DFT results

As measured, NiS (P63/mmc) has a Sommerfeld coefficient of 7.12 mJ/(mol K²) (nickel arsenide structure, metallic phase stabilised by non-stoichiometry). α-NiS (P63/mmc) was studied in PBEsol+DMFT, where its electronic heat capacity coefficient γ equals 4.000 mJ/(mol K²).
Pd13S3 (Fd-3m) was studied in DFT (r2SCAN), where its energy above hull equals 96 meV/atom, its cohesive energy equals 3.99 eV/atom, its states at Fermi level equals 0.72 per eV per atom, its unenhanced Sommerfeld coefficient equals 27.2 mJ/(mol K²) and its density equals 10.35 g/cm³.
Within DFT (r2SCAN), CrCoAl12 (Amm2) is found to have an energy above hull of 44 meV/atom, a cohesive energy of 3.79 eV/atom, a states at Fermi level of 0.22 per eV per atom, an unenhanced Sommerfeld coefficient of 7.3 mJ/(mol K²) and a density of 3.44 g/cm³.
Within r²SCAN+rVV10, V2Se9 (C2/c) is found to have a vibrational entropy (50 K) of 59 J/(mol K), a vibrational entropy (100 K) of 152 J/(mol K), a vibrational entropy (200 K) of 296 J/(mol K), a vibrational entropy (298 K) of 395 J/(mol K), a vibrational entropy (600 K) of 580 J/(mol K) and a vibrational entropy (1000 K) of 718 J/(mol K).